First-principles data

hcp Li was studied in PBE, where its cell volume V equals 40.26 Å³, its number of atoms in the cell equals 2 and its volume per atom equals 20.13 Å³.
PbGaO(BO3) (Pnma, no. 62) was studied in r²SCAN, where its cell volume V equals 344.4 Å³ and its number of atoms in the cell equals 28.
antiperovskite Fe3ZnN was studied in revTPSS, where its cell volume V (5 atoms) equals 52.70 Å³.
Rb2Sb4S7 (P2_1/c, no. 14) was studied in r²SCAN, where its cell volume V equals 766.2 Å³ and its number of atoms in the cell equals 26.
Within PBE, Hf2ZrC3 (P2/m, no. 10) is found to have a cell volume V (Z = 2) of 153.3 Å³ and a volume per atom of 12.78 Å³.
HfSnSe4 (Cmmm, no. 65) was studied in r²SCAN, where its cell volume V equals 320.1 Å³, its number of atoms in the cell equals 12 and its volume per atom equals 26.68 Å³.
Within r²SCAN, NbVO2 (R-3m, no. 166) is found to have a cell volume V (hexagonal axes) of 408.6 Å³ and a number of atoms in the cell of 36.
Within r2SCAN+rVV10, Pb2Bi2Te5 (P-3m1) is found to have a cell volume V of 317.1 Å³ and a number of formula units Z of 1.
Within r²SCAN, ceria (CeO2) (Fm-3m, no. 225) is found to have a cell volume V of 160.8 Å³ and a number of atoms in the cell of 12.
TaAg8 (I4/mmm, no. 139) was studied in r²SCAN (remark: doubtful), where its cell volume V equals 315.3 Å³ and its number of atoms in the cell equals 18.
Within MACE-MPA-0 (machine-learned potential), YNi2Si2 (I4/mmm, no. 139) is found to have a cell volume V (10 atoms) of 152.2 Å³ and a volume per atom of 15.22 Å³.
Within r²SCAN, InS (Pm-3m, no. 221) is found to have a cell volume V of 41.07 Å³, a number of atoms in the cell of 2 and a volume per atom of 20.54 Å³.
WSiO5 (P4/n) was studied in r²SCAN, where its cell volume V equals 168.0 Å³, its number of atoms in the cell equals 14 and its volume per atom equals 12.00 Å³.
Pt5InAs (P4/mmm, no. 123) was studied in r²SCAN, where its cell volume V (Z = 1) equals 114.9 Å³.
Within r²SCAN, Cu12PtO4(PO4)3 (Cm) is found to have a cell volume V (Z = 2) of 751.4 Å³.
Within PBEsol, YScN2 (C2/m) is found to have a cell volume V (24 atoms) of 306.0 Å³.
Ca3Sn2O7 (I4/mmm, no. 139) was studied in r²SCAN, where its cell volume V (Z = 2) equals 320.5 Å³ and its volume per atom equals 13.36 Å³.
Within r2SCAN+U+rVV10, V2OCl4 (C2/m, no. 12) is found to have a cell volume V (14 atoms) of 280.8 Å³.
ordered In0.5Al0.5P0.25As0.75 (Pmm2, no. 25) was studied in r2SCAN+D4, where its cell volume V (8 atoms) equals 196.5 Å³.
Within PET-OMat-S (machine-learned potential), BaMnGe (P4/nmm) is found to have a cell volume V of 179.2 Å³ and a number of formula units Z of 2.
Within LDA, LaCu2InO4 (P-3m1) is found to have a cell volume V (Z = 1) of 125.4 Å³.
Cd4MnTe5 (I-4, no. 82) was studied in r2SCAN+rVV10, where its cell volume V (20 atoms) equals 677.2 Å³.
Nb7Mn6 (R-3m, no. 166) was studied in r²SCAN, where its cell volume V (hexagonal axes) equals 611.5 Å³, its number of atoms in the cell equals 39 and its volume per atom equals 15.68 Å³.
GaAl4P5 (Imm2, no. 44) was studied in LDA, where its cell volume V equals 401.2 Å³ and its number of formula units Z equals 2.